Calculated properties

crystal & space group & lab value & theory & remark & result \\
\hline
PbInNpBr$_{6}$ & P$\bar{3}$1c & - & r²SCAN+U & - & density 4.85 g/cm³ \\
CsTaOBr₃Cl & P1 & - & DFT-r2SCAN & - & density 4.832 g/cm³; mean distance to the nearest neighbour 2.443 Å; lattice constant a 3.965 Å; lattice constant b 6.950 Å; lattice constant c 8.446 Å; mean distance from Cl to its nearest neighbour 2.381 Å \\
rhombohedral lanthanum ferrite & - & LaFeO3 (perovskite, Pnma): density 6.631 g/cm³ (from unit-cell volume) & r²SCAN+U & - & density 6.63 g/cm³; energy above competing phases 6 meV/atom \\
PbHg$_{2}$ZnS$_{4}$ & R3m & - & DFT-r2SCAN & - & density 6.353 g/cm³; mean distance to the nearest neighbour 2.518 Å; lattice constant a 4.096 Å; lattice constant c 43.29 Å; mean distance from the Pb site to its 4 nearest neighbours 2.836 Å \\
amorphous hafnium tantalum oxide (Ta/(Hf+Ta) = 0.41) & - & - & r²SCAN+rVV10 & a learned potential made the glass & density 8.66 g/cm³ \\
ZnNiGe$_{2}$O$_{6}$ & R3 & - & r²SCAN+U & - & density 6.22 g/cm³; energy above competing phases 40 meV/atom \\
FeCo$_{2}$B & Pnma & - & DFT-r2SCAN & - & density 8.06 g/cm³; energy above competing phases 74 meV/atom; cohesive energy 5.24 eV/atom; states at Fermi level 0.59 per eV per atom \\
amorphous hafnium aluminum zirconium oxide (Al/(Hf+Al+Zr) = 0.32, Zr/(Hf+Al+Zr) = 0.16) & - & - & r²SCAN+rVV10 & a learned potential made the glass & density 7.11 g/cm³ \\